| Crystal | Symmetry | Method | Result |
|---|---|---|---|
| Ca3MgAl8 | R3m | DFT (r2SCAN) | average QTAIM atomic volume of Ca 14.3 Å3; average QTAIM atomic volume of Mg 8.1 Å3; average QTAIM atomic volume of Al 24.4 Å3 |
| GdCuGe | P63/mmc | DFT (r2SCAN) | average QTAIM atomic volume of Gd 17.8 Å3; average QTAIM atomic volume of Cu 16.8 Å3; average QTAIM atomic volume of Ge 24.2 Å3 |
| Tb3WO6(BO3) | P63 | DFT (r2SCAN) | average QTAIM atomic volume of Tb 13.5 Å3; average QTAIM atomic volume of W 8.8 Å3; average QTAIM atomic volume of B 1.4 Å3; average QTAIM atomic volume of O 12.9 Å3 |
| Mg3In5 | Cm | DFT (r2SCAN) | average QTAIM atomic volume of Mg 8.7 Å3; average QTAIM atomic volume of In 33.7 Å3 |
| La3Rh2PtIn3 | P-62m | DFT (r2SCAN) | average QTAIM atomic volume of La 22.2 Å3; average QTAIM atomic volume of Rh 26.0 Å3; average QTAIM atomic volume of Pt 25.8 Å3; average QTAIM atomic volume of In 22.3 Å3 |
| La3Ni4Ga2 | C2/m | DFT (r2SCAN) | average QTAIM atomic volume of La 23.1 Å3; average QTAIM atomic volume of Ni 17.1 Å3; average QTAIM atomic volume of Ga 19.1 Å3 |
| Ba4Sm2Cu2O9 | P-4n2 | r²SCAN+U | average QTAIM atomic volume of Ba 23.8 Å3; average QTAIM atomic volume of Sm 15.1 Å3; average QTAIM atomic volume of Cu 10.2 Å3; average QTAIM atomic volume of O 14.2 Å3 |
| Ca3Pd8In | R3m | DFT (r2SCAN) | average QTAIM atomic volume of Ca 13.3 Å3; average QTAIM atomic volume of Pd 20.1 Å3; average QTAIM atomic volume of In 20.8 Å3 |
| RbKMoSe4 | P21/m | r²SCAN+rVV10 | average QTAIM atomic volume of Rb 28.4 Å3; average QTAIM atomic volume of K 21.3 Å3; average QTAIM atomic volume of Mo 16.3 Å3; average QTAIM atomic volume of Se 38.7 Å3 |
| Y6Fe2Ge | Immm | DFT (r2SCAN) | average QTAIM atomic volume of Y 21.8 Å3; average QTAIM atomic volume of Fe 28.3 Å3; average QTAIM atomic volume of Ge 40.6 Å3 |
| HfNi4Al8 | I4/mmm | DFT (r2SCAN) | average QTAIM atomic volume of Hf 15.5 Å3; average QTAIM atomic volume of Ni 20.8 Å3; average QTAIM atomic volume of Al 9.8 Å3 |
| chalcopyrite GaAlAs2 | - | DFT (r2SCAN) | average QTAIM atomic volume of Ga 16.5 Å3; average QTAIM atomic volume of Al 7.4 Å3; average QTAIM atomic volume of As 33.7 Å3 |
| BaPa2N4 | Fd-3m | DFT (r2SCAN) | average QTAIM atomic volume of Ba 28.2 Å3; average QTAIM atomic volume of Pa 17.7 Å3; average QTAIM atomic volume of N 17.0 Å3 |
| Zr2CuAuIn2 | Pm | DFT (r2SCAN) | average QTAIM atomic volume of Zr 16.2 Å3; average QTAIM atomic volume of Cu 19.6 Å3; average QTAIM atomic volume of Au 27.9 Å3; average QTAIM atomic volume of In 23.9 Å3 |
| SrRhTeO6 | P-31c | DFT (r2SCAN) | average QTAIM atomic volume of Sr 17.7 Å3; average QTAIM atomic volume of Rh 11.1 Å3; average QTAIM atomic volume of Te 8.8 Å3; average QTAIM atomic volume of O 14.9 Å3 |
| MgTi2O4 | P1 | r²SCAN+U | average QTAIM atomic volume of Mg 5.0 Å3; average QTAIM atomic volume of Ti 8.3 Å3; average QTAIM atomic volume of O 14.1 Å3 |
| NbTe5 | Cmcm | r²SCAN+rVV10 | average QTAIM atomic volume of Nb 15.2 Å3; average QTAIM atomic volume of Te 35.2 Å3 |
| VAu | C2/m | DFT (r2SCAN) | average QTAIM atomic volume of V 12.8 Å3; average QTAIM atomic volume of Au 19.0 Å3 |
| La3Au3Zn8 | Immm | DFT (r2SCAN) | average QTAIM atomic volume of La 22.2 Å3; average QTAIM atomic volume of Au 23.9 Å3; average QTAIM atomic volume of Zn 17.2 Å3 |
| Mn2V2O7 | P21/c | r²SCAN+U | average QTAIM atomic volume of Mn 10.4 Å3; average QTAIM atomic volume of V 7.2 Å3; average QTAIM atomic volume of O 14.9 Å3 |
| MgHf2Zr2 | Cmcm | DFT (r2SCAN) | average QTAIM atomic volume of Mg 8.0 Å3; average QTAIM atomic volume of Hf 25.5 Å3; average QTAIM atomic volume of Zr 27.4 Å3 |
| NbPd3Pt4 | I4/mmm | DFT (r2SCAN) | average QTAIM atomic volume of Nb 11.5 Å3; average QTAIM atomic volume of Pd 14.5 Å3; average QTAIM atomic volume of Pt 16.9 Å3 |
| Li3FeN2 | Ibam | DFT (r2SCAN) | average QTAIM atomic volume of Li 3.0 Å3; average QTAIM atomic volume of Fe 10.1 Å3; average QTAIM atomic volume of N 17.9 Å3 |
| PSe | C2/m | r²SCAN+rVV10 | average QTAIM atomic volume of P 20.5 Å3; average QTAIM atomic volume of Se 29.6 Å3 |